First-principles data

Q: What does RPA+ on r2SCAN's orbitals give for Cu diffusing interstitially in monoclinic ZrO2 (charge state +2, unpaired electrons: 1) (remark: this method missed its lab check)?
A: The E_m (3D) is 3.14 eV.

Q: What does r2SCAN meta-GGA give for He diffusing interstitially in β-Ga2O3 (charge state 0) (remark: this method missed its lab check)?
A: The E_mig for diffusion along [0 1 0] is 0.60 eV.

Q: What does HSE06 hybrid DFT give for Ru diffusing interstitially in zinc-blende ZnS (charge state 0, unpaired electrons: 2) (remark: this method missed its lab check)?
A: The E_m (3D) is 0.70 eV.

Q: What does RPA+ on r2SCAN's orbitals give for Co diffusing interstitially in AlN (charge state +1, unpaired electrons: 2) (remark: this method missed its lab check)?
A: The energy barrier for diffusion within the (0 0 1) plane is 1.64 eV.

Task: estimate the r2SCAN meta-GGA result for Vac(F) migration in fluorite-type SrF2 (charge state +1).
Answer: 1NN hop barrier (d = 2.90 Å) 0.36 eV

Q: What does r2SCAN meta-GGA give for the Hf–vacancy pair moving on the Ti sublattice in anatase TiO2 (charge state -4) (remark: The r2SCAN search in 216 sites also met a path whose top is at only about 2.3 eV; this method missed its lab check)?
A: The energy barrier for diffusion within the (1 0 -1) plane is 2.70 eV.

Q: What does RPA+ on r2SCAN's orbitals give for W diffusing interstitially in GaN (charge state +2, unpaired electrons: 2) (remark: this method missed its lab check)?
A: The energy barrier for diffusion within the (0 0 1) plane is 1.09 eV.

Task: estimate the r2SCAN meta-GGA result for Sn diffusing interstitially in bulk 2H-MoS2 (charge state +2) (remark: r2SCAN's barrier changed by -0.30 eV from the smaller supercell to the larger, so it may not be converged in the cell's size).
Answer: migration energy barrier E_m parallel to the (0 0 1) plane 1.38 eV

Q: What does HSE06 hybrid DFT give for Al diffusing interstitially in hexagonal La2O3 (charge state +1) (remark: The lowest form's or the saddle's largest moves, in the smaller cell and then in HSE06, add up to over 0.8 Å, so HSE06's value is less sure)?
A: The migration energy barrier E_m parallel to the (0 0 1) plane is 1.05 eV.

Q: What does r2SCAN meta-GGA give for K diffusing interstitially in β-Si3N4 (charge state +1) (remark: this method missed its lab check)?
A: The E_mig for diffusion along [0 0 1] is 0.10 eV.

Q: What does r2SCAN on a learned potential's paths give for Ca diffusing interstitially in bcc Ca (path: the easiest)?
A: The barrier height for migration is 0.00 eV.

Task: estimate the RPA+ on HSE06's orbitals result for the Zn–vacancy pair moving on the In sublattice in bixbyite In2O3 (charge state -4) (remark: The guest and the vacancy have formal charges of one sign, so they may repel, and be kept together only by the definition; this method missed its lab check).
Answer: E_m (3D) 2.03 eV